DFT results

formula & symmetry & system & method & remark & formation energy per atom [eV per atom] \\
\hline
Mn$_3$Pd$_3$Pt$_2$ & Cmmm & - & DFT-r2SCAN & - & -0.55 \\
Sr$_2$ScBi$_2$ & Ibam & - & r2SCAN+rVV10 & - & -0.94 \\
MgZnHfO$_4$ & Cm & - & DFT-r2SCAN & - & -2.94 \\
Cs2OsO5 & Fmm2 & - & DFT-r2SCAN & - & -1.50 \\
Pb$_2$CdSe$_3$ & Immm & - & DFT-r2SCAN & - & -0.66 \\
ZrVGe$_2$ & P2$_1$/m & - & DFT-r2SCAN & - & -0.47 \\
W$_4$Se$_5$STe$_2$ & Cm & - & SCAN & doubtful: it includes the strain energy of another functional's geometry & -0.41 \\
Au$_2$CuPSe$_4$ & I$\bar{4}$ & - & DFT (LDA) & - & 0.03 \\
Hf$_2$InB & P6$_3$/mmc & ISPIN = 1 & DFT-r2SCAN & - & -0.51 \\
ScIrAg$_6$ & Fm$\bar{3}$m & - & vdW-DF-C09 & doubtful: it includes the strain energy of another functional's geometry & 0.12 \\
CoNiAlSi$_2$ & P2/m & 1/1 superlattice & SevenNet-l3i5 (machine-learned potential) & - & -0.53 \\
TiNi2Al5 & I4/mmm & - & DFT-PBEsol & - & -0.56 \\